We ran AM05 on KNaMnH6 in P4/nmm and found that its maximum local spin moment is 2.976 Bohr magnetons.
When FePO₄·H₂O in C2/c (at 600 K) is calculated with r²SCAN+U, the median heat-carrier MFP is 8.2 nm, the κ-weighted median phonon speed is 3.3 km/s and the median phonon lifetime (heat-carrying modes) is 2.4 ps.
When hydrogen at an interstitial site (Hᵢ) in Sr₂ZnP₂ in Cmc2₁ is calculated with DD-RSH-CAM, the charge-state transition level (-1/+1) referenced to the VBM is 0.95 eV and the charge-state transition level (-1/+1) under the CBM is 0.72 eV.
We ran hybrid DFT (HSE06) on N on O's site in Bi2W2O9 in Pbcn (site 8d at 0.09 0.47 0.99) and found that its charge-state transition level (+2/+3) referenced to the VBM is 0.78 eV and its charge-state transition level (+2/+3) under the CBM is 2.79 eV.
When NiCuAg3 in Cm is calculated with hybrid DFT (HSE06), the lowest ω_opt(Γ) (< 0 if imaginary) is 95.53 1/cm.
When tetragonal Pd₄S(100) on a monoclinic AlGa₃N₄(010) [wurtzite (11-20)] substrate is calculated with r²SCAN+rVV10 (remark: this method failed a lab check: work of separation), the interface separation energy is 2.49 J/m^2.
When the (1 3 2) surface of BiGaO₃ in Cmcm is calculated with DFT (r2SCAN), the surface ionization energy is 5.9 eV.
We ran DFT (r2SCAN) on Sc₃PdCu₂Al₃ in P6̄2m and found that its EFG tensor eigenvalue Vzz for Sc is -0.84 ×10²¹ V/m², its Sc quadrupolar asymmetry parameter ηQ is 0.91, its Sc quadrupolar coupling magnitude is 4.48 MHz, its Sc NQR frequency ν_NQR (highest line) is 0.874 MHz, its EFG tensor eigenvalue Vzz for Pd is 6.56 ×10²¹ V/m² and its Pd quadrupolar asymmetry parameter ηQ is 0.00.
When InP/In₀.₅Ga₀.₅As₀.₂₅P₀.₇₅ (substrate: InP(001)) is calculated with HSE06+SOC, the CBM of In₀.₅Ga₀.₅As₀.₂₅P₀.₇₅ relative to InP is 0.083 eV, the VBM of InP relative to In₀.₅Ga₀.₅As₀.₂₅P₀.₇₅ is -0.261 eV, the calculated band gap of InP is 1.384 eV and the calculated band gap of In₀.₅Ga₀.₅As₀.₂₅P₀.₇₅ is 1.207 eV.
When Zr2Mn4P3 in Amm2 is calculated with DFT (r2SCAN), the bulk modulus B0 is 130 GPa.
We ran r²SCAN+SOC on Sr3InP3 in Pnma (remark: The undoped crystal's own electrons and holes change the coefficient by 10 μV/K or more up to 10¹⁸ per cm³ at 900 K, and the second set's often at heavier doping and lower temperature too. Those values hang on the gap, and on giving electrons and holes the same relaxation time. r2SCAN usually makes a gap too narrow. HSE06 gives these bands a gap of 1.42 eV) and found that its thermoelectric power of the undoped crystal parallel to the a axis at 600 K is -567 μV K⁻¹, its thermoelectric power of the undoped crystal parallel to the a axis at 900 K is -467 μV K⁻¹, its thermopower S (undoped, b direction, 600 K) is -567 μV K⁻¹, its thermopower S (undoped, b direction, 900 K) is -492 μV K⁻¹ and its Seebeck tensor component Scc at 600 K without doping is 311 μV K⁻¹.
When La₂PdNiCu in P2₁/m is calculated with PET-OMat-S (machine-learned potential), the modulus of rigidity (Hill average) is 13.68 GPa, the Hill-averaged Young's modulus is 37.91 GPa, the ν_VRH is 0.385, the aggregate compressional wave velocity VP is 3.084 km/s, the transverse acoustic velocity vT in polycrystalline form is 1.333 km/s and the Debye temperature derived from elastic moduli is 160.4 K.
When the 119Sn nuclear gamma resonance (NGR) spectrum of ordered Sn₀.₅Ge₀.₅O₂ in Cmmm is calculated with DFT (r2SCAN), the Sn IS vs. CaSnO₃ or SnO₂ is 0.03 mm/s, the quadrupole splitting ΔEQ of Sn is 0.25 mm/s, the EFG tensor eigenvalue Vzz for Sn is -2.91 ×10²¹ V/m² and the Sn quadrupolar asymmetry parameter ηQ is 0.51.
We ran r²SCAN+rVV10 on Tl₂ZrBr₆ in R3̄ and found that its conduction-band density-of-states effective mass is 4.7 mₑ, its effective density of states for electrons at T = 300 K is 2.6e+20 cm⁻³, its spacing of the two lowest CBs is 0.00 eV, its effective mass of holes is 2.1 mₑ, its effective hole mass for density of states calculations is 5.9 mₑ and its 300 K effective density of valence-band states NV is 3.6e+20 cm⁻³.
When GaTaF6 in Fm-3m is calculated with DFT (r2SCAN), the ΔE_hull is 50 meV/atom, the atomisation energy per atom is 5.04 eV per atom, the density is 3.26 g/cm3 and the formation energy per atom including spin-orbit coupling is -3.033 eV per atom.
We ran hybrid DFT (HSE06) on Cd₃BeS₂Se₂ in R3m and found that its calculated smallest direct gap is 1.930 eV.
When Mg3FeSi2O8 in Pmc21 is calculated with r²SCAN+U and HSE06, the static dielectric constant ε0 is 7.
When K2ReBr4Cl2 in C2/m is calculated with r²SCAN+rVV10, the electron effective mass m* is 2.60 mₑ.
When Ti₄NbN₄ in Cm is calculated with r²SCAN with the coupling to phonons, the r2SCAN electronic specific heat coefficient γ, including any spin-orbit correction is 12.53 mJ/(mol K²).
We ran DFT (r2SCAN) on the lithium-nitrogen pair (LiGa–NO) in β-Ga₂O₃ (remark: Li_Ga–N_O(+5) has rearranged away from the named sites; the host may rearrange around Li_Ga–N_O(+5); Li_Ga–N_O(+5) may not be converged) and found that its binding energy of the complex (Li_Ga• + N_O•••• -> (Li_Ga–N_O)•••••, isolated defects minus complex) is 3.37 eV.
We ran DFT (r2SCAN) on Sc₂RuSnC in P4/mmm and found that its resistivity × MFP, worst axis is 13.1 ×10⁻¹⁶ Ω m².
We ran r²SCAN+D4 on K2NiF4-type Ca₂SiO₄ (+1% biaxial strain in the (100) plane) (remark: without LO-TO splitting) and found that its maximum zone-center phonon frequency (no LO-TO splitting) is 773 1/cm.
When Zr₄TiGa in P4/mmm is calculated with PET-OMAD-S (machine-learned potential), the atomic volume is 20 Å^3/atom.
When a magnesium interstitial (Mgᵢ) in LiMg₄Os₂H₁₃ in P6₃/mmc (in equilibrium with the phases into which the crystal would decompose) is calculated with r²SCAN with HSE06 band edges (remark: further charges may be stable), the energy of defect formation with the Fermi level at the gap centre is -0.79 eV.